Simulation summary

At the DFT-r2SCAN level, a (010)-oriented surface of AsBePSi (Cc) (top layer BeP, then SiAs) shows an offset of the empty surface band minimum below the bulk CBM of 0.67 eV and a directionally averaged tensile surface stress of 0.7 N/m.

At the DFT-r2SCAN level, a (110)-oriented surface of BaO3Sn2 (C2/c) (top layer O, then 2 Sn, O and Ba2O2) shows an offset of the empty surface band minimum below the bulk CBM of 0.17 eV and a directionally averaged tensile surface stress of -0.2 N/m.

According to r²SCAN+U, the (001) surface of Sn2MoO6 (P42/mnm) (ending in SnO2 over MoO2) has an offset of the empty surface band minimum below the bulk CBM of 0.14 eV and a directionally averaged tensile surface stress of -1.0 N/m.

According to r²SCAN+U, a (010)-oriented surface of O7P2VZn (P21/c) (top layer Zn, then V) has an offset of the empty surface band minimum below the bulk CBM of 1.05 eV and a directionally averaged tensile surface stress of -0.5 N/m.

According to DFT-r2SCAN, a (001)-oriented surface of AsPSiZn (I212121) (top layer a half layer of As, then ZnSi) has an offset of the empty surface band minimum below the bulk CBM of 0.55 eV and a directionally averaged tensile surface stress of 1.4 N/m.

At the DFT-r2SCAN level, a (10-10)-oriented surface of Ca9O2Sn3 (P-3m1) (top layer a half layer of Ca, then CaSnO, 2 Ca and CaSn) shows an offset of the empty surface band minimum below the bulk CBM of 0.16 eV and a directionally averaged tensile surface stress of 0.2 N/m.

At the r²SCAN+U level, a (31-2)-oriented surface of Mg4MnO5 (C2/m) (top layer Mg4MnO5, then Mg4MnO5) shows an offset of the empty surface band minimum below the bulk CBM of 0.93 eV and a directionally averaged tensile surface stress of 3.6 N/m.

At the DFT-r2SCAN level, the (101) surface of TlBaVO4 (Pnma) (ending in 2 O over Tl) shows an offset of the empty surface band minimum below the bulk CBM of 0.11 eV and a directionally averaged tensile surface stress of 0.5 N/m.